We ran r2SCAN on SiP$_{2}$O$_{7}$ (space group P6$_{3}$/m, no. 176) and found that its nearest-neighbour bond length d(P–O) is 1.51 angstrom and its nearest-neighbour bond length d(Si–O) is 1.76 angstrom.
When TiCuZnSn (space group Pmmm, no. 47) is calculated with r2SCAN, the nearest-neighbour bond length d(Cu–Zn) is 2.80 angstrom and the nearest-neighbour bond length d(Ti–Sn) is 2.80 angstrom.
When BaCaSi (space group P-62m) is calculated with r2SCAN, the nearest-neighbour bond length d(Ca–Si) is 3.09 angstrom and the nearest-neighbour bond length d(Ba–Si) is 3.44 angstrom.
We ran r2SCAN on Y$_{4}$ZrN$_{5}$ (space group I4/m, no. 87) and found that its nearest-neighbour bond length d(Zr–N) is 2.30 angstrom and its nearest-neighbour bond length d(Y–N) is 2.40 angstrom.
When Hf2AgIn3 (space group P4/mmm) is calculated with r2SCAN, the nearest-neighbour bond length d(Ag–In) is 3.00 angstrom and the nearest-neighbour bond length d(Hf–In) is 3.10 angstrom.
When Ga$_{4}$Al$_{3}$ (space group C2/m, no. 12) is calculated with r2SCAN, the NN Ga–Ga separation is 2.58 angstrom and the nearest-neighbour bond length d(Ga–Al) is 2.71 angstrom.
When MnV$_{3}$S$_{8}$ (space group P6$_{3}$mc, no. 186) is calculated with r2SCAN, the nearest-neighbour bond length d(V–S) is 2.31 angstrom and the nearest-neighbour bond length d(Mn–S) is 2.33 angstrom.
We ran r2SCAN on TbBi2O4I (space group P4/mmm) and found that its nearest-neighbour bond length d(Bi–O) is 2.24 angstrom, its nearest-neighbour bond length d(Tb–O) is 2.40 angstrom and its nearest-neighbour bond length d(Bi–I) is 3.65 angstrom.
When Zr$_{3}$Pd$_{5}$ (space group P4/mmm, no. 123) is calculated with r2SCAN, the nearest-neighbour bond length d(Zr–Pd) is 2.76 angstrom and the NN Pd–Pd separation is 2.84 angstrom.
When Sr$_{6}$Au$_{2}$P (space group Pnnm, no. 58) is calculated with r2SCAN, the nearest-neighbour bond length d(Sr–P) is 3.01 angstrom and the nearest-neighbour bond length d(Sr–Au) is 3.13 angstrom.
We ran r2SCAN on Ca3AlN (space group Pm-3m) and found that its nearest-neighbour bond length d(Ca–N) is 2.45 angstrom and its nearest-neighbour bond length d(Ca–Al) is 3.46 angstrom.
When K$_{2}$AcNpS$_{4}$ (space group P2/m, no. 10) is calculated with r²SCAN+rVV10, the nearest-neighbour bond length d(Np–S) is 2.85 angstrom, the nearest-neighbour bond length d(Ac–S) is 2.97 angstrom and the nearest-neighbour bond length d(K–S) is 3.19 angstrom.
We ran r2SCAN on Li$_{6}$UTi$_{2}$N$_{6}$ (space group P-31m, no. 162) and found that its nearest-neighbour bond length d(Li–N) is 1.99 angstrom, its nearest-neighbour bond length d(Ti–N) is 2.19 angstrom and its nearest-neighbour bond length d(U–N) is 2.23 angstrom.
We ran r2SCAN on Y$_{2}$Ti$_{2}$GeSi (space group P4mm, no. 99) and found that its nearest-neighbour bond length d(Ti–Si) is 2.70 angstrom, its nearest-neighbour bond length d(Ti–Ge) is 2.75 angstrom, its nearest-neighbour bond length d(Y–Ge) is 2.97 angstrom and its nearest-neighbour bond length d(Y–Si) is 2.98 angstrom.
We ran r2SCAN on Ba$_{2}$InGaO$_{5}$ (space group Imma, no. 74) and found that its nearest-neighbour bond length d(Ga–O) is 1.82 angstrom, its nearest-neighbour bond length d(In–O) is 2.14 angstrom and its nearest-neighbour bond length d(Ba–O) is 2.63 angstrom.
We ran r2SCAN on LaNi$_{2}$Ga$_{9}$ (space group P6/mmm, no. 191) and found that its nearest-neighbour bond length d(Ni–Ga) is 2.28 angstrom and its nearest-neighbour bond length d(La–Ga) is 3.42 angstrom.